Computed values

rhombohedral YRhH6 in R-3m, No. 166 by r2SCAN meta-GGA => unit-cell volume (hexagonal axes, Z = 3) 197.2 Å³, volume per atom 8.217 Å³
tetragonal SrZnPF in P4/nmm, No. 129 by r2SCAN meta-GGA => unit-cell volume (Z = 2) 145.2 Å³, volume per atom 18.15 Å³
K3Ag3As2 in R-3m by r2SCAN meta-GGA => unit-cell volume (hexagonal axes) 662.8 Å³, number of formula units Z 3
tetragonal CsPr3Ru6Ir2Si6As2 in P-4m2, No. 115 by r2SCAN meta-GGA => unit-cell volume (20 atoms) 386.0 Å³, volume per atom 19.30 Å³